With r2SCAN+rVV10, we obtain for Li3VS4 [P-43m, #215] a unit-cell volume of 202.3 Å³, a number of atoms in the cell of 8 and a volume per atom of 25.29 Å³. With r2SCAN+D3(BJ), we obtain for CsNaCdO2 [C2/m, #12] a unit-cell volume of 382.8 Å³ and a number of atoms in the cell of 20. Calculations on CaAl2SiO6 [P-1, #2] with DFT (r2SCAN) yield a unit-cell volume of 211.0 Å³ and a number of atoms in the cell of 20. Calculations on Ga2Sn2Bi [I4/mmm, #139] with DFT (r2SCAN) yield a unit-cell volume (Z = 2) of 251.1 Å³. With DFT (r2SCAN), we obtain for TiRePdAl [F-43m] a unit-cell volume (Z = 4) of 233.1 Å³. With TPSS, we obtain for SnCu [Cmcm, #63] a unit-cell volume (8 atoms) of 145.2 Å³. With r2SCAN+D3(BJ), we obtain for TiV3In2Ge2 [P3m1, #156] a unit-cell volume (8 atoms) of 139.2 Å³. Calculations on GeBiSbTe4 [I-4m2, #119] with DFT (LDA) yield a unit-cell volume of 437.1 Å³, a number of formula units Z of 2 and a volume per atom of 31.22 Å³.